{"compound": "TcTi₃Zr₅", "space_group": "R3, no. 146", "method": "r²SCAN", "unit cell volume (hexagonal axes) [Å³]": 544.0, "number of formula units Z": 3}
{"compound": "MoWS₂Te₂", "space_group": "Cm, no. 8", "method": "PET-OMAD-S+D3(BJ) (machine-learned potential)", "unit cell volume [Å³]": 231.5, "number of atoms in the cell": 12, "volume per atom [Å³]": 19.29}
{"compound": "NiRhPt2", "space_group": "I4/mmm", "method": "r²SCAN", "unit cell volume (8 atoms) [Å³]": 111.5}
{"compound": "TiSc₂NiO₆", "space_group": "R3, no. 146", "method": "GGA-PBE", "unit cell volume (hexagonal axes, 30 atoms) [Å³]": 333.6}
{"compound": "Y₂CaO₄", "space_group": "Fd3̄m, no. 227", "method": "PBE0", "unit cell volume (56 atoms) [Å³]": 881.4}
{"compound": "MoNiF₆", "space_group": "R3̄, no. 148", "method": "r²SCAN", "unit cell volume (hexagonal axes, Z = 3) [Å³]": 302.2, "volume per atom [Å³]": 12.59}
{"compound": "CoNi2PdSi8", "space_group": "Pmm2", "method": "SevenNet-0 (machine-learned potential)", "unit cell volume [Å³]": 167.1, "number of formula units Z": 1}
{"compound": "SrLiSb", "space_group": "P6̄m2, no. 187", "method": "r²SCAN", "unit cell volume (Z = 1) [Å³]": 86.53}
{"compound": "Bi₂Se₃", "space_group": "C2/c, no. 15", "method": "PBE+D3(BJ)", "unit cell volume (Z = 4) [Å³]": 554.9}
{"compound": "MnV₃Ti₂", "space_group": "R3̄m, no. 166", "method": "MACE-MPA-0 (machine-learned potential)", "unit cell volume (hexagonal axes) [Å³]": 259.0, "number of formula units Z": 3}
{"compound": "TlAsF₆", "space_group": "R3̄, no. 148", "method": "PET-MAD-S 1.6 (machine-learned potential)", "unit cell volume (hexagonal axes) [Å³]": 365.5, "number of atoms in the cell": 24, "volume per atom [Å³]": 15.23}
{"compound": "CuSeO₃", "space_group": "P1̄, no. 2", "method": "rVV10", "remark": "not the ground state", "unit cell volume [Å³]": 143.5, "number of atoms in the cell": 10, "volume per atom [Å³]": 14.35}